revTPSS gives wurtzite InSb in P63mc a cell volume of 140.4 Å³, a number of formula units Z of 2 and a volume per atom of 35.10 Å³.
PBEsol gives SrCo2GeP in I4mm, No. 107 a cell volume of 165.4 Å³, a number of atoms in the cell of 10 and a volume per atom of 16.54 Å³.
r²SCAN gives BaBe2P2 in I4/mmm, No. 139 a cell volume of 181.1 Å³ and a number of formula units Z of 2.
r2SCAN+U gives NiGeRuO5 in Cc, No. 9 a cell volume of 325.8 Å³, a number of atoms in the cell of 32 and a volume per atom of 10.18 Å³.
HSE06 predicts that IrIn6 in P4/mmm, No. 123 has a cell volume of 168.4 Å³ and a number of formula units Z of 1.
r²SCAN predicts that RhPd in R-3m, No. 166 has a cell volume (hexagonal axes, Z = 3) of 85.74 Å³.
rev-vdW-DF2 gives NaZnSH in R-3m, No. 166 a cell volume (hexagonal axes) of 401.4 Å³ and a number of formula units Z of 6.
PBEsol gives Hg2ZnTe3 in C2 a cell volume (Z = 2) of 341.9 Å³.